{"compound": "CdZnO2", "space_group": "P3m1", "method": "r²SCAN", "unit cell volume [Å³]": 167.1, "number of atoms in the cell": 12}
{"compound": "Cd1 Si7 Sr4", "space_group": "No. 187", "method": "r²SCAN", "unit cell volume [Å³]": 285.2, "number of atoms in the cell": 12}
{"compound": "As1 Nb3 P2", "space_group": "No. 44", "method": "PBE", "unit cell volume (Z = 4) [Å³]": 397.7}
{"compound": "Al2 Ga1 Se3", "space_group": "No. 12", "method": "SevenNet-0+D3(BJ) (machine-learned potential)", "unit cell volume [Å³]": 581.7, "number of formula units Z": 4, "volume per atom [Å³]": 24.24}
{"compound": "Hf1 Pt1 S2 Se2", "space_group": "No. 156", "method": "PBE+D3(BJ)", "unit cell volume (12 atoms) [Å³]": 259.9}
{"compound": "Hg1 S1", "space_group": "No. 186", "method": "PET-OMAD-S (machine-learned potential)", "unit cell volume (12 atoms) [Å³]": 303.9}
{"compound": "Li2PbO2", "space_group": "C2/c", "method": "PBE", "unit cell volume (Z = 4) [Å³]": 301.4}
{"compound": "H1 Na1", "space_group": "No. 225", "method": "PBEsol", "unit cell volume [Å³]": 110.0, "number of atoms in the cell": 8}
{"compound": "beta-CsSnBr3", "method": "r²SCAN", "unit cell volume (Z = 2) [Å³]": 391.7}
{"compound": "Co4 Ge4 Lu1 Sr1", "space_group": "No. 65", "method": "HSEsol", "unit cell volume [Å³]": 308.9, "number of atoms in the cell": 20}
{"compound": "Ag1 Au1 Ge2 S4 Se2", "space_group": "No. 8", "method": "optB88-vdW", "unit cell volume (20 atoms) [Å³]": 482.5}
{"compound": "Cu7 Si1", "space_group": "No. 225", "method": "r²SCAN", "unit cell volume (32 atoms) [Å³]": 368.0}
{"compound": "γ-LiFeO2", "space_group": "I41/amd", "method": "PBE", "unit cell volume (Z = 4) [Å³]": 147.7}
{"compound": "As1 Rh2 Sn1", "space_group": "No. 11", "method": "r²SCAN+rVV10", "unit cell volume (8 atoms) [Å³]": 135.1}
{"compound": "Hg2 Mg4 Se3 Te3", "space_group": "No. 156", "method": "PBEsol", "unit cell volume (12 atoms) [Å³]": 363.1}
{"compound": "Ag1 Au8 Zn2", "space_group": "No. 12", "method": "r²SCAN", "unit cell volume (22 atoms) [Å³]": 371.6, "volume per atom [Å³]": 16.89}
{"compound": "As1 Cu4 K1", "space_group": "No. 63", "method": "r²SCAN+rVV10", "unit cell volume (Z = 4) [Å³]": 403.7, "volume per atom [Å³]": 16.82}
{"compound": "Al8 La2 Mo1", "space_group": "No. 123", "method": "PBE", "unit cell volume (Z = 1) [Å³]": 233.2}
{"compound": "As4 Cd1 Mg1 Si2", "space_group": "No. 82", "method": "BLYP", "unit cell volume [Å³]": 409.4, "number of formula units Z": 2}
{"compound": "cubic Laves phase SrRh2", "method": "MACE-MPA-0 (machine-learned potential)", "unit cell volume [Å³]": 469.6, "number of atoms in the cell": 24}
{"compound": "Ag2 Ba1 S2", "space_group": "No. 164", "method": "HSE06", "unit cell volume [Å³]": 121.2, "number of formula units Z": 1, "volume per atom [Å³]": 24.24}
{"compound": "I1 O1 Tm1", "space_group": "No. 129", "method": "r²SCAN+rVV10", "unit cell volume [Å³]": 135.6, "number of formula units Z": 2, "volume per atom [Å³]": 22.60}
{"compound": "Prussian blue analogue K2NiFe(CN)6", "method": "r²SCAN", "unit cell volume [Å³]": 1048, "number of formula units Z": 4, "volume per atom [Å³]": 16.38}
{"compound": "Al1 Ga2 Pd4 Sc1", "space_group": "No. 123", "method": "OFR2", "unit cell volume [Å³]": 119.3, "number of atoms in the cell": 8}